First-principles data

r2SCAN+rVV10 run on P-6m2 InSe(0001) on Cmcm Al2TiO5(010) finished: W_sep = 0.298 J/m2, smallest cross-interface atomic separation = 3.10 angstrom, interface dipole (ID) = 0.0366 eV
r2SCAN+rVV10 run on hexagonal MoTe2(0001)/Zr3GeO8(101) interface finished: W_sep = 0.495 J/m2, smallest cross-interface atomic separation = 3.03 angstrom, interface dipole (ID) = -0.273 eV
r2SCAN+rVV10 run on Au(111)/KLaO2(10-14) interface, coincidence cell 3 (remark: this method failed a lab check: work of separation) finished: W_sep = 0.714 J/m2
r2SCAN+rVV10 run on YPt2(100)/ScAs(100) interface finished: W_sep = 2.31 J/m2, smallest cross-interface atomic separation = 2.67 angstrom, work function difference (YPt2 minus ScAs) = 0.11 eV
r2SCAN+rVV10 run on F-43m YNiBi(110) on Fd-3m La2Hf2O7(110) finished: W_sep = 0.866 J/m2, smallest cross-interface atomic separation = 1.95 angstrom, interface dipole (ID) = 1.68 eV
r2SCAN+rVV10 run on Sc2Si2O7(110) (thortveitite structure)/Mg(0001) interface (remark: this method failed its lab check) finished: W_sep = 0.61 J/m2, work of adhesion (capped at twice the metal surface energy) = 0.61 J/m2, Young–Dupré contact angle = 94 deg
r2SCAN+rVV10 run on Cu(110)/Sr4P2O(001) interface, coincidence cell 4 (remark: this method failed a lab check: work of separation) finished: W_sep = 1.21 J/m2
r2SCAN+rVV10 run on C2/m CuAl(001) on I-43m Li3NbO4(100) (remark: this method failed a lab check: work of separation) finished: W_sep = 0.96 J/m2